DFT results

Task: estimate the DFT (PBEsol) result for the lanthanum yttrium oxide La3YO8 (Cm).
Answer: lowest optical phonon at the zone centre (negative if imaginary) 105.1 cm⁻¹, mean electronic relative permittivity 4.452 and long-wavelength refractive index (mean over directions) 2.110

Task: estimate the PET-OMat-S (machine-learned potential) result for ordered SrInP0.5As0.5 (P-6m2) (using the Sr2Au2PAs cell parameters).
Answer: lowest optical phonon at the zone centre (negative if imaginary) -94.45 cm⁻¹

Task: estimate the DFT (PBEsol) result for ordered Mg0.5Hg0.5S (R3m) (at 2 GPa).
Answer: lowest optical phonon at the zone centre (negative if imaginary) 37.39 cm⁻¹, mean lattice thermal conductivity at 300 K 2.631 W/(m K), lattice thermal conductivity across the c axis at 300 K 3.330 W/(m K), lattice thermal conductivity along the c axis at 300 K 1.231 W/(m K) and mean lattice thermal conductivity at 300 K with a single isotope of each element 2.658 W/(m K)

Task: estimate the DFT-LDA result for C3IN (P21/m) (at 1.5 GPa).
Answer: lowest optical phonon at the zone centre (negative if imaginary) 43.71 cm⁻¹

Task: estimate the vdW-DF2 result for Cs2TiCl4Br2 (C2/m).
Answer: lowest optical phonon at the zone centre (negative if imaginary) 36.86 cm⁻¹

Task: estimate the rVV10 result for the platinum telluride PtTe (R-3m) (uniaxial [1-100] strain of -2.4%).
Answer: lowest optical phonon at the zone centre (negative if imaginary) 80.63 cm⁻¹

Q: What does r2SCAN meta-GGA give for the scandium zirconium nitride ScZr2N3 (P-3m1)?
A: The lowest optical phonon at the zone centre (negative if imaginary) is 146.0 cm⁻¹.

Q: What does DFT (PBEsol) give for Pb3Sn3S4Se2 (P3m1) (+1% uniaxial strain along [0001])?
A: The lowest optical phonon at the zone centre (negative if imaginary) is 30.49 cm⁻¹.

Q: What does rVV10 give for ordered HfS1.5Te0.5 (P3m1)?
A: The lowest optical phonon at the zone centre (negative if imaginary) is 17.27 cm⁻¹.

Q: What does HSE12s give for MoPt3Al2 intermetallic (P4/mmm)?
A: The lowest optical phonon at the zone centre (negative if imaginary) is 50.16 cm⁻¹.

Q: What does DFT-LDA give for SiN2 (Pa-3)?
A: The lowest optical phonon at the zone centre (negative if imaginary) is 408.4 cm⁻¹.

Q: What does DFT (PBEsol) give for the scandium boride Sc3B4 (Immm)?
A: The lowest optical phonon at the zone centre (negative if imaginary) is 200.9 cm⁻¹, the electron-phonon coupling constant λ is 0.346 and the electrons' mean free path at 300 K is 5.560 nm.

Q: What does DFT (PBEsol) give for LaAg2Al2 (I4/mmm)?
A: The lowest optical phonon at the zone centre (negative if imaginary) is 58.58 cm⁻¹, the resistivity from phonons at 300 K (in the basal plane) is 23.55 μΩ cm, the resistivity from phonons at 300 K (along c) is 17.66 μΩ cm, the electron-phonon coupling constant λ is 0.455 and the electrons' mean free path at 300 K is 6.218 nm.

Q: What does r²SCAN+D3(BJ) give for InOCl (Pmmn)?
A: The lowest optical phonon at the zone centre (negative if imaginary) is 82.98 cm⁻¹, the mean lattice thermal conductivity at 300 K is 7.095 W/(m K) and the mean lattice thermal conductivity at 300 K with a single isotope of each element is 7.187 W/(m K).

Task: estimate the DFT (PBEsol) result for the calcium zinc tungsten arsenide CaZn2WAs4 (I-42m).
Answer: lowest optical phonon at the zone centre (negative if imaginary) 15.54 cm⁻¹

Task: estimate the PET-OMat-S (machine-learned potential) result for CaLaTeSe (R3m).
Answer: lowest optical phonon at the zone centre (negative if imaginary) 110.0 cm⁻¹

Q: What does r²SCAN+rVV10 give for h-BN (P63/mmc)?
A: The lowest optical phonon at the zone centre (negative if imaginary) is 54.31 cm⁻¹, the mean lattice thermal conductivity at 300 K is 241.0 W/(m K), the lattice thermal conductivity across the c axis at 300 K is 357.7 W/(m K) and the mean lattice thermal conductivity at 300 K with a single isotope of each element is 300.3 W/(m K).
Measurements on BN (P63/mmc) find a thermal conductivity of 20 W/(m K) (α (hexagonal), ceramic) and a thermal conductivity of 400 W/(m K) (hexagonal, in the basal plane, 298 K, bulk, approximate).

Q: What does DFT (PBEsol) give for CaF2-type NiSi2 (+2.25% (110) biaxial strain, out-of-plane dimension fixed)?
A: The lowest optical phonon at the zone centre (negative if imaginary) is 274.1 cm⁻¹.

Q: What does PET-OMat-S (machine-learned potential) give for MnGa (P213)?
A: The lowest optical phonon at the zone centre (negative if imaginary) is 86.90 cm⁻¹.

Task: estimate the DFT (PBEsol) result for In3B2PAs4 (Imm2).
Answer: lowest optical phonon at the zone centre (negative if imaginary) 25.53 cm⁻¹

Q: What does DFT (PBEsol) give for TaPt (P4/nmm) (-3% biaxial strain in the (100) plane)?
A: The lowest optical phonon at the zone centre (negative if imaginary) is 112.7 cm⁻¹.

Task: estimate the PET-OMat-S (machine-learned potential) result for the copper cadmium zinc selenide CuCdZn5Se7 (R3m).
Answer: lowest optical phonon at the zone centre (negative if imaginary) 24.58 cm⁻¹

Task: estimate the SevenNet-0 (machine-learned potential) result for the zirconium iron oxide ZrFe5O3 (P31m) (using the ZrTi5O3 cell parameters).
Answer: lowest optical phonon at the zone centre (negative if imaginary) 103.6 cm⁻¹

Task: estimate the PET-OMat-S (machine-learned potential) result for ordered Cs0.5K0.5ZnP (P-3m1).
Answer: lowest optical phonon at the zone centre (negative if imaginary) 44.16 cm⁻¹